DFT results

| Formula | Space group | Theory | Unit cell volume [Å³] | Number of formula units Z |
|---|---|---|---|---|
| LaMgPdGe2 | I-4m2, #119 | r2SCAN | 202.8 | 2 |